Simulation summary

NbSnTeS2Se (space group Cm) by optB88-vdW (remark: doubtful: it includes the strain energy of another functional's geometry) => E_form -0.58 eV/atom
alpha-trilithium hexafluoroaluminate, magnesium incorporated on the aluminum sublattice by r²SCAN with HSE06 band edges (remark: further charges may be stable) => emission FWHM at 300 K for electron capture in charge state 0 0.92 eV
Rb₂NdSmS₄ (space group P2/m, monoclinic) by r²SCAN+rVV10 (remark: 4f levels left out) => computed direct gap E_g^dir 2.53 eV
Cs₂UO₂(NO₃)₄ (space group P2₁/c, monoclinic) by r²SCAN+rVV10 => E_form -1.29 eV/atom
MgAl₂SiN₄ (space group I4̄2m, tetragonal), temperature: 300 by PBEsol => PBEsol phonon thermal conductivity in the c direction at 300 K from the Boltzmann transport equation 105.15 W m⁻¹ K⁻¹
Ga(IO₃)₃ (gallium iodate) (space group P6₃, hexagonal), magnesium incorporated on the gallium sublattice by r²SCAN with HSE06 band edges => ZPL energy for electron capture by the 0 charge state 3.58 eV, Franck–Condon relaxation energy on electron trapping by the 0 charge state 1.47 eV, average phonon energy for electron capture in charge state 0 44 meV, lower bound on the Huang–Rhys factor S for electron capture in charge state 0 33.5, classical ΔE_b for nonradiative electron capture at charge 0 0.76 eV, photoluminescence peak energy for radiative recombination of a conduction-band electron with the defect in charge state 0 2.12 eV
SrCrO₄ (strontium chromate) (space group I4₁/a, tetragonal), missing chromium atom by r²SCAN with HSE06 band edges => ZPL energy for electron capture by the +2 charge state 2.78 eV, Franck–Condon relaxation energy on electron trapping by the +2 charge state 1.18 eV, average phonon energy for electron capture in charge state +2 81 meV, classical ΔE_b for nonradiative electron capture at charge +2 0.55 eV, photoluminescence peak energy for radiative recombination of a conduction-band electron with the defect in charge state +2 1.61 eV, emission FWHM at 300 K for electron capture in charge state +2 0.76 eV
Sc₅Si₃ (space group P6₃/mcm, hexagonal) by r2SCAN => PDOS(E_F) of scandium 3d orbitals per eV per atom of Sc 0.84, PDOS(E_F) of silicon 3p orbitals per eV per atom of Si 0.080